DFT results

Within r2SCAN, Cu4Ba2SrCaBi4 [C2/m] is found to have a volume of 28.5 Å³ per atom. Within r2SCAN, a (101)-oriented orthorhombic LuZn2 surface [Imma] (outermost layer 2 Zn, subsurface 2 Zn) is found to have a work function of 3.73 eV. Within r2SCAN, Sr2RhPd3In4 [P-4m2] is found to have a volume of 23.1 Å³ per atom. Within HSE06 + SOC, the junction between In0.4375Al0.0625Ga0.5As and Al0.6875Ga0.3125As0.5625P0.4375, coherently strained to (001)-oriented GaAs is found to have an electron barrier from the first layer into the second of 0.324 eV, a hole barrier from the first layer into the second of 0.642 eV, a theoretical first layer's gap of 0.922 eV and a theoretical second layer's gap of 1.888 eV. Within r2SCAN+rVV10, monoclinic KEu2I5 [P21/c] (T/K = 300) is found to have a frequency below which heat is carried (50%) of 18 cm-1 and a frequency below which heat is carried (90%) of 56 cm-1. Within r2SCAN, orthorhombic ScTi2 [Cmcm] is found to have a magnetic moment of 0.00 μB per atom. monoclinic Au8In3Ga2 [C2/m] was studied in r2SCAN, where its resistivity times mean free path along worst axis equals 18.5 ×10⁻¹⁶ Ω m². hexagonal Rh4SbTe3 [P63/mmc] was studied in r2SCAN, where its magnetic moment equals 0.00 μB per atom. tetragonal Ni12CuSb3 [P4/mmm] was studied in r2SCAN, where its electrons per atom (filled shells, Sb 5p) equals 3.5 and its band centre from the Fermi level (filled shells, Sb 5p) equals -5.46 eV. monoclinic SnSeO5 [C2/c] was studied in r2SCAN (remark: doubtful), where its hole mass (harmonic mean over directions) equals 3.072 m_e. cubic double perovskite La2CoFeO6 was studied in r2SCAN+U, where its largest spin moment within a sphere equals 3.89 μB. monoclinic CuNbO3 [C2/m] was studied in a learned potential, on slabs that it relaxed and DFT didn't, where its mean surface energy of the equilibrium shape, from slabs that a learned potential relaxed and DFT didn't equals 0.73 J/m², its share of the equilibrium shape on its main form of face, from slabs that a learned potential relaxed and DFT didn't equals 49 %, its flatness of the equilibrium shape, from slabs that a learned potential relaxed and DFT didn't equals 1, its elongation of the equilibrium shape, from slabs that a learned potential relaxed and DFT didn't equals 1.18 and its sphericity of the equilibrium shape, from slabs that a learned potential relaxed and DFT didn't equals 0.899. Within r2SCAN, GdSi [Pnma] is found to have a largest spin moment within a sphere of 7.18 μB and a best other order less best altermagnet of -35 meV per magnetic atom. NiAs-type IrSn (+1.5% (11-20) biaxial strain) was studied in LDA (VWN), where its density of states within about 0.2 eV of the Fermi level equals 0.396 states/eV per atom and its mean Fermi velocity equals 7.683 10⁵ m/s. Within r2SCAN+rVV10, CsCl-type SmRh(111) covered by fcc Al(111) is found to have a work of separation of 3.45 J/m², a shortest distance across of 2.42 Å and a contact potential of 0.326 eV. Mn3NpO6F2 [C2/m] was studied in HSE06, where its theoretical band gap equals 1.73 eV.